Simulation summary

| Crystal | Symmetry | Functional | Result |
|---|---|---|---|
| rhombohedral silver orthotellurate | No. 148 | PBEsol | unit cell volume (hexagonal axes, Z = 3) 549.5 Å³ |
| monoclinic NbMoS4 | No. 12 | vdW-DF-C09 | unit cell volume (Z = 4) 433.5 Å³; volume per atom 18.06 Å³ |
| trigonal Na3S2O | No. 143 | PBE | unit cell volume (Z = 2) 238.4 Å³ |
| monoclinic Sb3S4 | No. 14 | r2SCAN+rVV10 | unit cell volume (56 atoms) 1445 Å³ |
| wurtzite GaN | P63mc | AM05 | unit cell volume 45.35 Å³; number of atoms in the cell 4; volume per atom 11.34 Å³ |
| monoclinic CsLiAl2Te2S2 | No. 12 | r2SCAN+rVV10 | unit cell volume 945.0 Å³; number of formula units Z 4; volume per atom 29.53 Å³ |
| rhombohedral FeCuSbAsS6 | No. 146 | PBEsol | unit cell volume (hexagonal axes) 553.7 Å³; number of atoms in the cell 30; volume per atom 18.46 Å³ |
| B1 zinc sulfide | - | r2SCAN | unit cell volume (8 atoms) 129.8 Å³ |